r²SCAN+rVV10 with HSE06 band edges run on triclinic C20H14N2O8 (space group P-1), H vacancy defect (VH), Wyckoff position 2i (0.38, 0.3, 0.01) (remark: further charges may be stable) finished: unpaired electrons (charge 0) = 1, unpaired electrons (charge -1) = 0.00
r²SCAN with HSE06 band edges run on BaSr4Au2O8 (space group I4/mmm), Au on Ba's site (remark: further charges may be stable) finished: unpaired electrons (charge +1) = 0.00, unpaired electrons (charge 0) = 1, unpaired electrons (charge -1) = 0.00
r²SCAN+rVV10 with HSE06 band edges run on monoclinic I5Rb3Tl2 (space group C2/m), Pb incorporated on the Tl sublattice (PbTl) finished: unpaired electrons (charge +1) = 0.00, unpaired electrons (charge 0) = 1, unpaired electrons (charge -1) = 2, unpaired electrons (charge -2) = 1
r²SCAN with HSE06 band edges run on rhombohedral As4CdGa4Se (space group R3m), As vacancy defect (VAs), 3a position with (x, y, z) = (0, 0, 0.05) (remark: further charges may be stable) finished: unpaired electrons (charge +3) = 0.00, unpaired electrons (charge +1) = 0.00, unpaired electrons (charge 0) = 1, unpaired electrons (charge -1) = 0.00
r²SCAN with HSE06 band edges run on LiCa7Ge3H3 (space group Pnma), B on Ge's site, site 4c at 0.39 0.25 0.42 finished: unpaired electrons (charge 0) = 1, unpaired electrons (charge -1) = 0.00
r²SCAN with HSE06 band edges run on Ca3TeO6 (space group P21/c), Li on Ca's site, site 2a at 0 0 0 (remark: further charges may be stable) finished: unpaired electrons (charge 0) = 1, unpaired electrons (charge -1) = 0.00
r²SCAN with HSE06 band edges run on tetragonal GeLi2S4Sr (space group I-42m), antisite Sr on the Li sublattice (SrLi) finished: unpaired electrons (charge +1) = 0.00, unpaired electrons (charge 0) = 1, unpaired electrons (charge -1) = 0.00
r²SCAN with HSE06 band edges run on orthorhombic Cu2RbS4V (space group Ama2), antisite vanadium on the Cu sublattice, Wyckoff position 4b at (0.25, 0.4, 0.25) (remark: further charges may be stable) finished: unpaired electrons (charge +2) = 2, unpaired electrons (charge -1) = 1
r²SCAN with HSE06 band edges run on trigonal O2SSeSr2Zn2 (space group P3m1), Li incorporated on the Zn sublattice (LiZn), 1c position, (x, y, z) = (2/3, 1/3, 0.26) (remark: further charges may be stable) finished: unpaired electrons (charge 0) = 1, unpaired electrons (charge -1) = 0.00
r²SCAN+rVV10 with HSE06 band edges run on orthorhombic Ba2GeS4 (space group Pnma), S vacancy defect (VS), Wyckoff site 4c, atomic coordinates 0.19, 0.25, 0.41 (remark: further charges may be stable; The perfect crystal gains by a distortion that a defect or a carrier set off in another calculation, so it is probably unstable at 0 K, and these numbers are for the undistorted form; From another starting structure this defect rearranged the whole cell, so a lower form exists, its energies are upper limits, and its levels may be wrong) finished: unpaired electrons (charge +2) = 0.00, unpaired electrons (charge +1) = 1, unpaired electrons (charge 0) = 0.00
r²SCAN+rVV10 with HSE06 band edges run on orthorhombic S7Sb2Ta2 (space group Imm2), N incorporated on the S sublattice (NS), 4d site at (0, 0.11, 0.85) (remark: further charges may be stable) finished: unpaired electrons (charge 0) = 1, unpaired electrons (charge -1) = 0.00
r²SCAN with HSE06 band edges run on indium orthovanadate-V, F incorporated on the O sublattice (F_O), Wyckoff position 4g (0.29, 0.4, 0.04) (remark: further charges may be stable) finished: unpaired electrons (charge +1) = 0.00, unpaired electrons (charge 0) = 1